When Ca vacancy in CaGe2O5 in P-1 is calculated with r2SCAN with HSE06 band edges, the E_ZPL (electron capture, initial charge -1) is 2.98 eV, the average vibrational quantum for electron capture by a centre of charge -1 is 62 meV and the PL band maximum ħω_max for radiative capture of a CBM electron in charge state -1 is 1.88 eV. We ran r2SCAN on tetragonal Nb2VRu5B2 in P4/mbm and found that its absolute value of eQV_zz/h at the vanadium nucleus is 1.64 MHz, its highest pure quadrupole resonance frequency of vanadium is 0.351 MHz, its B-site V_zz is -0.08 ×10²¹ V/m², its EFG asymmetry parameter η at the B site is 0.22, its absolute value of eQV_zz/h at the boron nucleus is 0.083 MHz and its highest pure quadrupole resonance frequency of boron is 0.042 MHz. We ran r2SCAN on MnFeAl in P4/nmm and found that its Mn-site V_zz is -1.72 ×10²¹ V/m², its EFG asymmetry parameter η at the Mn site is 0.00, its absolute value of eQV_zz/h at the manganese nucleus is 13.7 MHz, its highest pure quadrupole resonance frequency of manganese is 4.12 MHz, its Fe-site V_zz is 1.35 ×10²¹ V/m² and its EFG asymmetry parameter η at the Fe site is 0.00. When Mn2NiAl2B2 in P2/m (double counting: fixed, bands: r2scan, kelvin: 600) is calculated with r2SCAN+DMFT at 600 K with a fixed double counting, paramagnetic, with an assumed rate for phonons (remark: with mostly assumed scattering), the ρ(T = 600 K) calculated within DMFT is 190 micro-ohm cm. When a (11-1)-oriented surface of monoclinic Cu2CdSiTeS3 in Cm (top layer half a layer of Cd, then S, from the bulk band edges) is calculated with r2SCAN, the surface ionization energy is 5.1 eV. When orthorhombic Mg3CdO4 in Pmmm is calculated with r2SCAN, the lowest ω_opt(Γ) (< 0 if imaginary) is 114.8 cm-1, the κ_l,avg (300 K) is 7.931 W m-1 K-1 and the directionally averaged lattice thermal conductivity at 300 K without isotope scattering is 8.064 W m-1 K-1. When trigonal TiNbMo2N4 in P-3m1 (fixed HfNbMo2N4 cell) is calculated with v2-sregTM (remark: doubtful: the average over energy may be far from the value at the Fermi level itself, and can even change the other way), the density of states within about 0.4 eV of the Fermi energy is 0.576 states/eV per atom. When an O monovacancy in hexagonal Ba3(BO3)As in P63/mmc (at the defect's most favorable μ limit) is calculated with r2SCAN with HSE06 band edges (remark: further charges may be stable), the E_form (E_F at midgap) is 1.17 eV.